Computed values

With r2SCAN+rVV10, we obtain for Cs5V2S6 [C2/c] a magnetic moment per formula unit of 0.00 μB. Calculations on LiSr3Tl [No. 63] with DFT (PBEsol) yield a magnetic moment per formula unit of 0.00 μB. With r2SCAN+U, we obtain for CeAsO3 [P21/c] a total spin moment per formula unit of 1.0 μB. With r2SCAN+rVV10, we obtain for PtZr6Cl15 [Im-3m] a net moment of 0.96 μB/formula unit. With DFT (r2SCAN), we obtain for BiZn2VO6 [No. 2] a net magnetic moment of 0.00 μB/formula unit. With DFT (r2SCAN), we obtain for NiPt6Zn [No. 123] a magnetic moment of 0.00 μB per formula unit. Calculations on HoHfPt6 [No. 123] with DFT (r2SCAN) (remark: 4f moments left out) yield a M_tot of 0.00 μB per formula unit. Calculations on MnVSe3 [No. 11] with HISS yield a total magnetic moment of 0.00 μB per formula unit. Calculations on CoWMo6 [No. 12] with HSE03 (remark: not the ground state) yield a total magnetic moment per formula unit of 2.26 μB. With hybrid DFT (HSE06), we obtain for RbCrTe2 [No. 160] a magnetic moment of 3.0 μB per formula unit. With hybrid DFT (HSE06), we obtain for ScCuSn [No. 216] a total spin moment per formula unit of 0.00 μB. Calculations on Nb2MnCoSi2 [Pmc21] with DFT (r2SCAN) yield a M_tot of 0.00 μB per formula unit. With r2SCAN+rVV10, we obtain for Sc2TlP [No. 166] a net magnetic moment of 0.00 μB per formula unit. Calculations on MnPtNi4 [No. 10] with r2SCAN+rVV10 (remark: another spin order may be lower) yield a M_tot of 6.96 μB per formula unit. Calculations on Na6Mn5Te8 [No. 8] with DFT (r2SCAN) (remark: the magnetic order is undecided) yield a magnetic moment per formula unit of 5.00 μB. Calculations on SrPt2Al2 [No. 129] with DFT (r2SCAN) yield a total magnetic moment per formula unit of 0.00 μB.